Simulation summary

PBE gives cubic GaW3C (space group Pm-3m, #221) a volume of the unit cell (Z = 1) of 71.71 Å³. HSE06 predicts that rhombohedral Ge3Pb6C (space group R3m, #160) has a cell volume (hexagonal axes, Z = 3) of 931.3 Å³. PBEsol gives rhombohedral SrRa2P2O8 (space group R-3m, #166) a unit cell volume (hexagonal axes, Z = 3) of 572.5 Å³ and a volume per atom of 14.68 Å³. PBEsol predicts that monoclinic Ga3InSb4 (space group Pm, #6) has a unit cell volume of 239.9 Å³ and a number of formula units Z of 1.